Computed values

| formula | symmetry | system | theory | remark | result |
|---|---|---|---|---|---|
| zinc oxide | - | diffusion of interstitial Mg, q=+2 | DFT-r2SCAN | this method missed its lab check | E_mig (within the (0 0 1) plane) 0.90 eV |
| alumina | - | diffusion of interstitial Hf, corundum, q=+4 | RPA+ on r²SCAN's orbitals | 1 of the search's elastic bands or relaxations gave no result, which could hide a lower path; this method missed its lab check | migration energy for three-dimensional diffusion 4.45 eV |
| Cd8Te7Se | F-43m | diffusion of interstitial Cd, ion charge: 2, path: the easiest | r²SCAN+rVV10 on a learned potential's paths | - | migration energy barrier 0.49 eV |
| BN | F-43m | Ta migration by the interstitial mechanism, zinc-blende, charge +2, unpaired electrons: 1 | DFT-HSE06 | - | migration barrier in all three dimensions 2.32 eV |